First-principles data

| Formula | Space group | Case | Method | Scalar surface stress ½ Tr f (positive if tensile) [N/m] |
|---|---|---|---|---|
| PdAg₂S | Cmcm, orthorhombic | (001) slab, outermost layer half a plane of Pd, subsurface Ag₂S | r²SCAN | 1.1 |
| CsCl-type RuAl | - | (111) slab, outermost layer half a plane of Ru, subsurface Al | r²SCAN | 1.3 |